Computed values

L12 TiAl₃ by PBEsol → linear CTE α_avg (300 K) 11.62 ppm/°C, overall Grueneisen parameter (T = 300 K) 1.618, constant-pressure heat capacity at 300 K 90.92 J/(mol K), S at 298.15 K 91.04 J/(mol K); vs experiment: TiAl3 (I4/mmm): linear thermal expansion coefficient = 14 10⁻⁶/K; TiAl3 (γ, I4/mmm): standard entropy = 94.6 J/(mol K) (298 K); TiAl3 (I4/mmm): heat capacity = 98.38 J/(mol K) (298 K)
LaIrPdGe2 (P4/nmm) by r2SCAN → energy above hull (E_hull) 9 meV/atom, atomisation energy per atom 5.46 eV/atom, density of states at the Fermi level 0.38 per eV per atom, band-structure Sommerfeld coefficient γ_band 4.45 mJ/(mol K²), density 10.2 g/cm³, DFT+SOC formation energy -0.871 eV/atom
YFe₂SiP (I4mm) by PBEsol+DMFT → electronic specific heat coefficient 7.385 mJ/(mol K²)
HfZrVS₆ (R3) by PBEsol+DMFT → electronic specific heat coefficient 44.118 mJ/(mol K²)
La₄CoAg₃ (P4/mmm) by r2SCAN → energy above hull (E_hull) 38 meV/atom, atomisation energy per atom 3.81 eV/atom, density of states at the Fermi level 0.86 per eV per atom, band-structure Sommerfeld coefficient γ_band 16.24 mJ/(mol K²), density 7.36 g/cm³
Sr₂MnPt₄Sb₃ (P-4m2) by r2SCAN → energy above hull (E_hull) 44 meV/atom, atomisation energy per atom 4.58 eV/atom, density of states at the Fermi level 0.42 per eV per atom, band-structure Sommerfeld coefficient γ_band 9.9 mJ/(mol K²), density 10.16 g/cm³, DFT+SOC formation energy -0.829 eV/atom
LaCoCuSi2 (I-4m2) by r2SCAN → energy above hull (E_hull) 41 meV/atom, atomisation energy per atom 4.97 eV/atom, density of states at the Fermi level 0.34 per eV per atom, band-structure Sommerfeld coefficient γ_band 4.05 mJ/(mol K²), density 6.28 g/cm³
Au₂PtIn (I-4m2) by r2SCAN → energy above hull (E_hull) 89 meV/atom, atomisation energy per atom 3.95 eV/atom, density of states at the Fermi level 0.31 per eV per atom, band-structure Sommerfeld coefficient γ_band 2.92 mJ/(mol K²), density 16.7 g/cm³, DFT+SOC formation energy -0.213 eV/atom